Crystal	Space group	Functional	Result
K2CoO2	P21/c	PBE+U	conventional cell volume 397.8 Å³; number of atoms in the cell 20
1T-HfS2	P-3m1	LDA	conventional cell volume 62.17 Å³; number of formula units Z 1; volume per atom 20.72 Å³
Ti7Mn8Sn5	Cmcm	r2SCAN	conventional cell volume 1386 Å³; number of atoms in the cell 80; volume per atom 17.32 Å³
alpha-Sn	Fd-3m	PBE	conventional cell volume (8 atoms) 298.0 Å³
CdPbBi2	R-3m	r²SCAN+rVV10	conventional cell volume (hexagonal axes) 367.9 Å³; number of formula units Z 3
FrNS3	R3m	PBEsol	conventional cell volume (hexagonal axes, 15 atoms) 420.8 Å³
Ca8Ta11SbO38	P2	r²SCANh	conventional cell volume 790.5 Å³; number of atoms in the cell 58; volume per atom 13.63 Å³
CsF2	I4/mmm	r2SCAN	conventional cell volume 138.3 Å³; number of atoms in the cell 6
Fe3CoMnNi	P4mm	PET-OMat-S (machine-learned potential)	conventional cell volume (6 atoms) 68.22 Å³
SnC5Si2	I-4	PBEsol	conventional cell volume 162.9 Å³; number of atoms in the cell 16
Mo10B4AsP	I422	PET-OMAD-S (machine-learned potential)	conventional cell volume 396.6 Å³; number of atoms in the cell 32
Ca2Ag2Al	C2/m	r2SCAN	conventional cell volume (20 atoms) 491.2 Å³